Calculated properties

Compound & Symmetry & System & Functional & Result \\
\hline
CoPdNi2 & P-6m2 & - & SevenNet-0 (machine-learned potential) & heat of formation 0.07 eV/atom \\
BaSrZn3 & Cmcm & - & r²SCAN+rVV10 & exfoliation energy 36.6 meV/Å^2; E_exf per atom 71 meV atom⁻¹; density of states D(EF) of the free-standing layer 0.80 per eV per atom; monolayer work function 2.47 eV; layer thickness d (between outermost atomic centres) 11.97 angstrom \\
TlGdSeS & R3m & - & r²SCAN+rVV10 & basal-plane hole effective mass 0.57 m0; c-axis hole effective mass 0.21 m0 \\
Ag3P11 & Cm & at 600 K & r2SCAN & lattice contribution to the thermal conductivity along a within one grain of size 100 nm 0.95 W/(m K); phonon thermal conductivity in the b direction inside one 100 nm grain 0.75 W/(m K); κL along c in a single 100 nm grain 0.63 W/(m K) \\